First-principles data

ThAsTe (P4/nmm) | HSE06 with spin-orbit coupling | spin–orbit lowering of the HSE06 gap Eg 0.00 eV